First-principles data

At the r2SCAN+rVV10 level, Bi3P (R3m, no. 160) shows a hyperbolic bandwidth of 0.00 eV and a mean imaginary part of the interband dielectric function from 800 to 2500 nm of 62.

At the r²SCAN level, MgAg2Ga2 (C2/m, no. 12) shows a hyperbolic bandwidth of 0.00 eV and a mean imaginary part of the interband dielectric function from 800 to 2500 nm of 51.

At the r²SCAN level, Ca2Cu4ZnGe3 (P-4m2, no. 115) shows a hyperbolic bandwidth of 0.00 eV and a mean imaginary part of the interband dielectric function from 800 to 2500 nm of 31.

At the r²SCAN level, SrPtZnGa2 (I-4m2, no. 119) shows a hyperbolic bandwidth of 0.00 eV and a mean imaginary part of the interband dielectric function from 800 to 2500 nm of 28.

At the r²SCAN level, LaAu2GaAl (P4/nmm) shows a hyperbolic bandwidth of 0.00 eV and a mean imaginary part of the interband dielectric function from 800 to 2500 nm of 34.

According to r²SCAN, La2Cu2Ag (Cmmm, no. 65) has a hyperbolic bandwidth of 0.00 eV and a mean imaginary part of the interband dielectric function from 800 to 2500 nm of 48.

At the r²SCAN level, Hf2S3 (R-3, no. 148) shows a hyperbolic bandwidth of 0.07 eV and a mean imaginary part of the interband dielectric function from 800 to 2500 nm of 17.

At the r²SCAN level, YZrAu4Zn2 (P4/mmm, no. 123) shows a hyperbolic bandwidth of 0.00 eV and a mean imaginary part of the interband dielectric function from 800 to 2500 nm of 34.

According to r²SCAN, LaMg2Ag (Cmcm) has a hyperbolic bandwidth of 0.00 eV and a mean imaginary part of the interband dielectric function from 800 to 2500 nm of 39.

According to r²SCAN, Ca2MgIn6 (P-3m1) has a hyperbolic bandwidth of 0.00 eV and a mean imaginary part of the interband dielectric function from 800 to 2500 nm of 54.

At the r²SCAN level, Li2Mg6Au (P-3m1, no. 164) shows a hyperbolic bandwidth of 0.00 eV and a mean imaginary part of the interband dielectric function from 800 to 2500 nm of 25.

At the r²SCAN level, Pt5B2 (C2/c, no. 15) shows a hyperbolic bandwidth of 0.00 eV and a mean imaginary part of the interband dielectric function from 800 to 2500 nm of 51.

According to r²SCAN, Au4InBiSb2 (I4/mmm, no. 139) has a hyperbolic bandwidth of 0.00 eV and a mean imaginary part of the interband dielectric function from 800 to 2500 nm of 51.

According to r²SCAN, YCu4Ga8 (I4/mmm, no. 139) has a hyperbolic bandwidth of 0.00 eV and a mean imaginary part of the interband dielectric function from 800 to 2500 nm of 61.

At the r²SCAN level, Sr2PtAu3Ga4 (P-4m2) shows a hyperbolic bandwidth of 0.00 eV and a mean imaginary part of the interband dielectric function from 800 to 2500 nm of 43.

According to r²SCAN, ErCo4B (P6/mmm) has a hyperbolic bandwidth of 0.00 eV and a mean imaginary part of the interband dielectric function from 800 to 2500 nm of 48.

According to r²SCAN, Mg5Zn3 (C2/m) has a hyperbolic bandwidth of 0.00 eV and a mean imaginary part of the interband dielectric function from 800 to 2500 nm of 84.

At the r²SCAN level, NiCuSn4 (P4/mmm, no. 123) shows a hyperbolic bandwidth of 0.00 eV and a mean imaginary part of the interband dielectric function from 800 to 2500 nm of 38.

According to r²SCAN, Mg2NiP (Amm2) has a hyperbolic bandwidth of 0.00 eV and a mean imaginary part of the interband dielectric function from 800 to 2500 nm of 29.

At the r²SCAN level, Pd2InSb (P-6m2) shows a hyperbolic bandwidth of 0.00 eV and a mean imaginary part of the interband dielectric function from 800 to 2500 nm of 23.

According to r²SCAN, BaPd3Zn9 (C2/m, no. 12) has a hyperbolic bandwidth of 0.00 eV and a mean imaginary part of the interband dielectric function from 800 to 2500 nm of 54.

According to r²SCAN, Mo3Rh5 (Cmmm, no. 65) has a hyperbolic bandwidth of 0.00 eV and a mean imaginary part of the interband dielectric function from 800 to 2500 nm of 89.

At the r²SCAN level, Sc6PSe3S2 (C2/m, no. 12) shows a hyperbolic bandwidth of 0.39 eV and a mean imaginary part of the interband dielectric function from 800 to 2500 nm of 17.

At the r²SCAN level, Mg2Rh5SnSi2 (P4/mbm, no. 127) shows a hyperbolic bandwidth of 0.00 eV and a mean imaginary part of the interband dielectric function from 800 to 2500 nm of 34.